- Rb4P2Se9 (C2/c): r2SCAN+rVV10 single-crystal elastic constant C44 5.5 GPa, single-crystal elastic constant C55 10.5 GPa, single-crystal elastic constant C66 9.5 GPa, single-crystal elastic constant C15 0.0 GPa, single-crystal elastic constant C25 -1.1 GPa, single-crystal elastic constant C35 2.9 GPa
- Al2CuPt2 (No. 127), neutral Al-site vacancy, vs. pure elements, 30 atoms/cell: DFT (PBEsol) ΔEf 2.45 eV